Simulation summary

Calculations on MnPd₄Cu₃ (space group P4/mmm, no. 123) with PBEsol+DMFT yield a largest paramagnetic-state d-shell local moment at long times of 4.103 μ_B and a largest instantaneous d-electron local moment of 4.181 μ_B.
Calculations on Mg₄CoIr₃Sn₄ (space group I4̄2m, no. 121) with PBEsol+DMFT yield a largest paramagnetic-state d-shell local moment at long times of 0.288 μ_B, a largest instantaneous d-electron local moment of 1.389 μ_B and a quasiparticle mass enhancement of 1.169.